| Compound | Space group | System | Method | Remark | Magnetization M [μB per atom] |
|---|---|---|---|---|---|
| Au₂PdCr | No. 225 | - | r²SCAN | - | 0.00 |
| TiMnIrCu | P42/mmc | - | r²SCAN | doubtful | 0.73 |
| VGeO₂ | No. 166 | - | r²SCAN | - | 0.46 |
| C₄H₉CuNO₃ | No. 14 | - | r2SCAN+rVV10 | - | 0.00 |
| BiHf | No. 129 | - | optB86b-vdW | - | 0.00 |
| Rh₂Mo | No. 63 | - | r²SCAN | - | 0.00 |
| Al₃Na₃Te₂O₁₂ | No. 230 | - | r²SCAN | - | 0.00 |
| chromium disulfide | No. 227 | - | r²SCAN | - | 0.70 |
| FeTi₃O₆ | No. 36 | - | HSE | doubtful | 0.20 |
| CrCu₂Rb₂S₄ | No. 132 | - | r²SCAN | - | 0.22 |
| ordered GeTe₀.₇₅Se₀.₂₅ | No. 13 | - | r2SCAN+rVV10 | - | 0.00 |
| Mn₆CrV₅ | No. 71 | - | r²SCAN | - | 0.12 |
| NpH₂Br₆ | No. 58 | - | r2SCAN+rVV10 | - | 0.00 |
| PtCuLa₄Ba₂O₁₀ | No. 65 | - | r2SCAN+U+rVV10 | the magnetic order is undecided | 0.06 |
| TiMnN₂ | No. 13 | - | SCAN | - | 0.00 |
| CuCoRhTi | No. 216 | - | GGA-PBEsol | - | 0.13 |
| Pt₂MoS₆ | No. 12 | - | rev-vdW-DF2 | - | 0.18 |
| Ta₂Al₂BeO₉ | No. 167 | - | r²SCAN | - | 0.00 |
| La5YIn4 | P4/mmm | - | r²SCAN | - | 0.00 |
| Ce₁₀S₁₉ | No. 86 | - | r²SCAN | - | 0.34 |
| NpPO₄F | No. 14 | - | r²SCAN | - | 0.00 |
| Al₂CoIr | No. 225 | on the lattice of IrRhAl2 | r2SCAN+rVV10 | - | 0.15 |
| HfMnCsS₃ | No. 63 | - | r²SCAN | - | 0.67 |
| Co₃ReGe₅Te₃ | No. 7 | - | r²SCAN | - | 0.00 |
| GaMnB | No. 74 | - | r²SCAN | the magnetic order is undecided | 0.70 |
| HgAs₂O₆ | No. 162 | - | r²SCAN | - | 0.00 |
| Ni₆VGe | No. 123 | - | r²SCAN | - | 0.00 |
| CoFeTi₂Si | No. 8 | - | r²SCAN | the magnetic order is undecided | 0.41 |
| CdMgCaAs₂ | No. 156 | - | r²SCAN | - | 0.00 |
| RhCrHf₂ | No. 123 | - | r²SCAN | - | 0.25 |
| CoTi₂P | No. 11 | - | r²SCAN | - | 0.00 |
| Rb2BaSnTe4 | P212121 | - | r2SCAN+rVV10 | - | 0.00 |